Compound  Space group  System  Functional  Remark  Result
BCu₂InSe₄  #82  electron transport  r²SCAN + SOC  -  maximum PF/τ at room temperature 1.9 ×10¹⁰ W/(m K² s); maximum PF/τ at 600 K 7.5 ×10¹⁰ W/(m K² s); maximum PF/τ at 900 K 16 ×10¹⁰ W/(m K² s)
Ba₃SeTe₂  #164  valence-band holes  r²SCAN + SOC  -  maximum PF/τ at room temperature 5.3 ×10¹⁰ W/(m K² s); maximum PF/τ at 600 K 15 ×10¹⁰ W/(m K² s); maximum PF/τ at 900 K 27 ×10¹⁰ W/(m K² s)
Ba₂NSbZn  #11  valence-band holes  r²SCAN + SOC  The undoped crystal's own electrons and holes change the coefficient by 10 μV/K or more up to 10¹⁸ per cm³ at 600 K and up to 10¹⁹ at 900 K, and the second set's often at heavier doping and lower temperature too. Those values hang on the gap, and on giving electrons and holes the same relaxation time. r2SCAN usually makes a gap too narrow. HSE06 gives these bands a gap of 0.96 eV  maximum PF/τ at room temperature 11 ×10¹⁰ W/(m K² s); maximum PF/τ at 600 K 22 ×10¹⁰ W/(m K² s); maximum PF/τ at 900 K 31 ×10¹⁰ W/(m K² s)
S₂Tb  #14  valence-band holes  r²SCAN + SOC  The undoped crystal's own electrons and holes change the coefficient by 10 μV/K or more up to 10¹⁸ per cm³ at 600 K and up to 10¹⁹ at 900 K, and the second set's often at heavier doping and lower temperature too. Those values hang on the gap, and on giving electrons and holes the same relaxation time. r2SCAN usually makes a gap too narrow. In the DFT code and without spin-orbit coupling, HSE06 gives these bands a gap of 1.06 eV  maximum PF/τ at room temperature 28 ×10¹⁰ W/(m K² s); maximum PF/τ at 600 K 53 ×10¹⁰ W/(m K² s); maximum PF/τ at 900 K 74 ×10¹⁰ W/(m K² s)
ordered Bi₂Te₂.₅S₀.₅  #8  valence-band holes  HSE06 + SOC  -  maximum PF/τ at room temperature 13 ×10¹⁰ W/(m K² s); maximum PF/τ at 600 K 24 ×10¹⁰ W/(m K² s); maximum PF/τ at 900 K 33 ×10¹⁰ W/(m K² s)
InO₈RbW₂  #164  valence-band holes  r²SCAN + SOC  -  maximum PF/τ at room temperature 20 ×10¹⁰ W/(m K² s); maximum PF/τ at 600 K 25 ×10¹⁰ W/(m K² s); maximum PF/τ at 900 K 25 ×10¹⁰ W/(m K² s)
Sr2WN3  P-1  holes  HSE06 + SOC  -  maximum PF/τ at room temperature 10 ×10¹⁰ W/(m K² s); maximum PF/τ at 600 K 9.7 ×10¹⁰ W/(m K² s); maximum PF/τ at 900 K 7.7 ×10¹⁰ W/(m K² s)
ordered HgTe₀.₇₅S₀.₂₅  #115  valence-band holes  r²SCAN + SOC  The undoped crystal's own electrons and holes change the coefficient by 10 μV/K or more up to 10¹⁹ per cm³ at 300 K, up to 10²⁰ at 600 K and up to 10²⁰ at 900 K, and the second set's often at heavier doping and lower temperature too. Those values, of which some even have their sign reversed, hang on the gap, and on giving electrons and holes the same relaxation time. r2SCAN usually makes a gap too narrow  maximum S²σ/τ at 900 K for abs(S) ≥ 100 μV/K 20 ×10¹⁰ W/(m K² s)
BiScSe3  R3m  holes  r²SCAN + SOC  The undoped crystal's own electrons and holes change the coefficient by 10 μV/K or more up to 10¹⁸ per cm³ at 600 K and up to 10¹⁹ at 900 K, and the second set's often at heavier doping and lower temperature too. Those values hang on the gap, and on giving electrons and holes the same relaxation time. r2SCAN usually makes a gap too narrow. HSE06 gives these bands a gap of 0.65 eV  maximum S²σ/τ at room temperature for abs(S) ≥ 100 μV/K 3.4 ×10¹⁰ W/(m K² s)
HfO₆Sr₂Zr  #225  valence-band holes  HSE06 + SOC  -  maximum PF/τ at room temperature 33 ×10¹⁰ W/(m K² s); maximum PF/τ at 600 K 67 ×10¹⁰ W/(m K² s); maximum PF/τ at 900 K 90 ×10¹⁰ W/(m K² s)
ZnGaAsS  R3m  holes  HSE06 + SOC  -  maximum S²σ/τ at room temperature for abs(S) ≥ 100 μV/K 3.6 ×10¹⁰ W/(m K² s); maximum S²σ/τ at 600 K for abs(S) ≥ 100 μV/K 18 ×10¹⁰ W/(m K² s)
Br₆Cs₂Po  #225  electron transport  r²SCAN + SOC  -  maximum PF/τ at room temperature 11 ×10¹⁰ W/(m K² s); maximum PF/τ at 600 K 16 ×10¹⁰ W/(m K² s); maximum PF/τ at 900 K 15 ×10¹⁰ W/(m K² s)
AsCaCu  #194  electron transport  HSE06 + SOC  -  maximum PF/τ at room temperature 25 ×10¹⁰ W/(m K² s); maximum PF/τ at 600 K 82 ×10¹⁰ W/(m K² s); maximum PF/τ at 900 K 130 ×10¹⁰ W/(m K² s)
Ba₂HfS₄  #139  electron transport  r²SCAN + SOC  -  maximum PF/τ at room temperature 7.3 ×10¹⁰ W/(m K² s); maximum PF/τ at 600 K 14 ×10¹⁰ W/(m K² s); maximum PF/τ at 900 K 20 ×10¹⁰ W/(m K² s)
La2O2(O2)  C2/m  electrons  HSE06 + SOC  -  maximum PF/τ at room temperature 8.7 ×10¹⁰ W/(m K² s); maximum PF/τ at 600 K 31 ×10¹⁰ W/(m K² s); maximum PF/τ at 900 K 52 ×10¹⁰ W/(m K² s)
As₂CuYZn  #156  electron transport  r²SCAN + SOC  The undoped crystal's own electrons and holes change the coefficient by 10 μV/K or more up to 10¹⁸ per cm³ at 300 K, up to 10¹⁹ at 600 K and up to 10²⁰ at 900 K, and the second set's often at heavier doping and lower temperature too. Those values, of which some even have their sign reversed, hang on the gap, and on giving electrons and holes the same relaxation time. r2SCAN usually makes a gap too narrow. HSE06 gives these bands a gap of 0.37 eV  maximum S²σ/τ at room temperature for abs(S) ≥ 100 μV/K 14 ×10¹⁰ W/(m K² s)
As₂SnZn  #115  electron transport  HSE06 + SOC  -  maximum S²σ/τ at room temperature for abs(S) ≥ 100 μV/K 3.3 ×10¹⁰ W/(m K² s); maximum S²σ/τ at 900 K for abs(S) ≥ 100 μV/K 22 ×10¹⁰ W/(m K² s)
LaMoN₃  #15  electron transport  HSE06 + SOC  -  maximum PF/τ at room temperature 14 ×10¹⁰ W/(m K² s); maximum PF/τ at 600 K 18 ×10¹⁰ W/(m K² s); maximum PF/τ at 900 K 21 ×10¹⁰ W/(m K² s)
Ba₂BiMgSb  #36  valence-band holes  HSE06 + SOC  -  maximum PF/τ at room temperature 4.2 ×10¹⁰ W/(m K² s); maximum PF/τ at 600 K 12 ×10¹⁰ W/(m K² s); maximum PF/τ at 900 K 19 ×10¹⁰ W/(m K² s)
K2PdCl4  P4/mmm  holes  r²SCAN + SOC  -  maximum PF/τ at room temperature 13 ×10¹⁰ W/(m K² s); maximum PF/τ at 600 K 17 ×10¹⁰ W/(m K² s); maximum PF/τ at 900 K 16 ×10¹⁰ W/(m K² s)
ordered Ge₀.₂₅Si₀.₇₅  #115  valence-band holes  r²SCAN + SOC  The undoped crystal's own electrons and holes change the coefficient by 10 μV/K or more up to 10¹⁸ per cm³ at 600 K and up to 10¹⁹ at 900 K, and the second set's often at heavier doping and lower temperature too. Those values hang on the gap, and on giving electrons and holes the same relaxation time. r2SCAN usually makes a gap too narrow. HSE06 gives these bands a gap of 0.89 eV  maximum S²σ/τ at room temperature for abs(S) ≥ 100 μV/K 12 ×10¹⁰ W/(m K² s)
BaI₂  #189  electron transport  r²SCAN + SOC  -  maximum PF/τ at room temperature 3.0 ×10¹⁰ W/(m K² s); maximum PF/τ at 600 K 8.3 ×10¹⁰ W/(m K² s); maximum PF/τ at 900 K 15 ×10¹⁰ W/(m K² s)
Tl2CO3  C2/m  electrons  r²SCAN + SOC  -  maximum S²σ/τ at room temperature for abs(S) ≥ 100 μV/K 7.2 ×10¹⁰ W/(m K² s); maximum S²σ/τ at 600 K for abs(S) ≥ 100 μV/K 24 ×10¹⁰ W/(m K² s)
As₂BaCaMg  #36  electron transport  r²SCAN + SOC  The undoped crystal's own electrons and holes change the coefficient by 10 μV/K or more up to 10¹⁸ per cm³ at 900 K, and the second set's often at heavier doping and lower temperature too. Those values hang on the gap, and on giving electrons and holes the same relaxation time. r2SCAN usually makes a gap too narrow. HSE06 gives these bands a gap of 1.19 eV  maximum S²σ/τ at room temperature for abs(S) ≥ 100 μV/K 3.7 ×10¹⁰ W/(m K² s); maximum S²σ/τ at 600 K for abs(S) ≥ 100 μV/K 11 ×10¹⁰ W/(m K² s); maximum S²σ/τ at 900 K for abs(S) ≥ 100 μV/K 28 ×10¹⁰ W/(m K² s)